First-principles data

| compound | symmetry | theory | result |
|---|---|---|---|
| L12 LaPb3 | - | MACE-MPA-0 (machine-learned potential) | unit cell volume 121.9 Å³; number of atoms in the cell 4; volume per atom 30.46 Å³ |
| intermetallic Cu2Zn3Ga3 | R32 | HSE06 | volume of the unit cell (hexagonal axes) 359.2 Å³; number of atoms in the cell 24 |
| CsCl-type BeNi | - | RPBE | unit cell volume (2 atoms) 18.32 Å³ |
| Co2(PO4)(OH) | Cc | r2SCAN+U | volume of the unit cell 379.1 Å³; number of formula units Z 4 |